CrIr2Sn [Fm-3m] was studied in hybrid DFT (HSE06), where its electronic density of states near the Fermi level (within about 0.2 eV) equals 0.385 states/eV per atom, its DOS spin polarization near E_F equals 86.19 % and its largest single-site spin moment (m_max) equals 3.413 μ_B.
K₂O (potassium oxide) [No. 166] was studied in DFT-PBEsol (remark: without LO-TO splitting), where its top zone-centre optical mode equals 291 1/cm.
Within DFT (r2SCAN), Ca₁₆N₃₂Sn₉TiZr₆ [No. 12] is found to have a net magnetic moment μ of 0.00 μB per atom.
Within r²SCAN+rVV10, K₃LaTe₆Y₂ [No. 12] is found to have an electron effective mass of 0.54 mₑ.